First-principles data

post-titanite CaGe2O5 by r2SCAN with spin–orbit coupling => spin splitting of the valence band 0.00 meV, valence-band spin-splitting constant 0.00 eV Å, spin-splitting energy ΔE (CB) 0.00 meV, conduction-band spin-splitting coefficient α 0.00 eV Å
Sb2O(SO4)2 in P41212, #92 by r2SCAN with spin–orbit coupling => spin splitting of the valence band 0.00 meV, spin-splitting energy ΔE (CB) 37 meV
InGaSnO5 in P2/m, #10 by r2SCAN with spin–orbit coupling => spin splitting of the valence band 0.00 meV, valence-band spin-splitting constant 0.00 eV Å, spin-splitting energy ΔE (CB) 0.00 meV, conduction-band spin-splitting coefficient α 0.00 eV Å
LiTl2SbO6 in R3 by r2SCAN with spin–orbit coupling => spin splitting of the valence band 0.00 meV, spin-splitting energy ΔE (CB) 0.00 meV, conduction-band spin-splitting coefficient α 0.07 eV Å
Na2CdSnSe2S2 in C2, #5 by r2SCAN with spin–orbit coupling => spin splitting of the valence band 41 meV, valence-band spin-splitting constant 0.29 eV Å, spin-splitting energy ΔE (CB) 0.00 meV
CsBrF2 in Pnma by r2SCAN with spin–orbit coupling => spin splitting of the valence band 0.00 meV, valence-band spin-splitting constant 0.00 eV Å, spin-splitting energy ΔE (CB) 0.00 meV, conduction-band spin-splitting coefficient α 0.00 eV Å
KScSe2 in R-3m by r2SCAN with spin–orbit coupling => spin splitting of the valence band 0.00 meV, valence-band spin-splitting constant 0.00 eV Å, spin-splitting energy ΔE (CB) 0.00 meV, conduction-band spin-splitting coefficient α 0.00 eV Å
WTe2 in R3m, #160 by r2SCAN with spin–orbit coupling => spin splitting of the valence band 510 meV, spin-splitting energy ΔE (CB) 180 meV
CaSiO3 in C2/m, #12 by r2SCAN with spin–orbit coupling => spin splitting of the valence band 0.00 meV, valence-band spin-splitting constant 0.00 eV Å, spin-splitting energy ΔE (CB) 0.00 meV, conduction-band spin-splitting coefficient α 0.00 eV Å
Sr2Sc2(B2O5)(BO3)2 in P-1, #2 by r2SCAN with spin–orbit coupling => spin splitting of the valence band 0.00 meV, valence-band spin-splitting constant 0.00 eV Å, spin-splitting energy ΔE (CB) 0.00 meV, conduction-band spin-splitting coefficient α 0.00 eV Å
Rb2ZrTe3 in P21/c, #14 by r2SCAN with spin–orbit coupling => spin splitting of the valence band 0.00 meV, valence-band spin-splitting constant 0.00 eV Å, spin-splitting energy ΔE (CB) 0.00 meV, conduction-band spin-splitting coefficient α 0.00 eV Å
Cs3BS3 in P21/c, #14 by r2SCAN with spin–orbit coupling => spin splitting of the valence band 0.00 meV, valence-band spin-splitting constant 0.00 eV Å, spin-splitting energy ΔE (CB) 0.00 meV, conduction-band spin-splitting coefficient α 0.00 eV Å